Within v2-sregTM, L12 Fe₃Pt (uniaxial strain ∥ [110]: +1.5%) is found to have a magnetization M of 2.20 Bohr magnetons per atom. Measurements on unstrained Fe3Pt (Cu3Au (L1_2) type, ordered, Pm-3m) find a saturation moment per atom of 2.2 μB (extrapolated to 0 K, magnetization). cubic Fr₂I₆Mn [Fm3̄m, cubic] was studied in r2SCAN+U+rVV10, where its magnetization M equals 0.34 Bohr magnetons per atom. orthorhombic Au₄Ti [Pnma, orthorhombic] was studied in r2SCAN, where its magnetization M equals 0.00 Bohr magnetons per atom. orthorhombic Co₆Mn₆Y [Immm, orthorhombic] was studied in r2SCAN, where its magnetization M equals 1.11 Bohr magnetons per atom. orthorhombic B₃Y [Pmc2₁, orthorhombic] was studied in r2SCAN, where its magnetization M equals 0.00 Bohr magnetons per atom. Within r2SCAN+rVV10, RbPuSeS [R3m] is found to have a magnetization M of 1.25 Bohr magnetons per atom. La3Pd4Ge4 [Immm] was studied in r2SCAN, where its magnetization M equals 0.00 Bohr magnetons per atom. Within r2SCAN, hexagonal MgNi₆Sn [P6̄m2, hexagonal] is found to have a magnetization M of 0.00 Bohr magnetons per atom. Within TASK, cubic Ba₂CrO₆Sb [Fm3̄m, cubic] (+1.5% biaxial strain parallel to (111), zero out-of-plane strain) is found to have a magnetization M of 0.30 Bohr magnetons per atom. tetragonal Cu₂RuZn₅ [I4/mmm, tetragonal] was studied in r2SCAN, where its magnetization M equals 0.00 Bohr magnetons per atom. Within r2SCAN, tetragonal F₁₁Pd₂Sr [I4/mcm, tetragonal] is found to have a magnetization M of 0.07 Bohr magnetons per atom. MgCd24Be7O32 [Cm] was studied in HSE06, where its magnetization M equals 0.00 Bohr magnetons per atom. trigonal Cl₆CsSrU [P3̄1c, trigonal] was studied in r2SCAN+U, where its magnetization M equals 0.33 Bohr magnetons per atom. Within r2SCAN, beta-BFe is found to have a magnetization M of 0.00 Bohr magnetons per atom. In experiments on BFe (Pnma), the saturation moment per atom is 0.56 μB (extrapolated to 0 K). HfZrCo2Pt2Zn2 [P-4m2] (on the lattice of HfZrCo2Ni2Zn2) was studied in r2SCAN, where its magnetization M equals 0.25 Bohr magnetons per atom. rhombohedral Hf₄N₅U [R3̄m, rhombohedral] was studied in r2SCAN (remark: the magnetic order is undecided), where its magnetization M equals 0.00 Bohr magnetons per atom.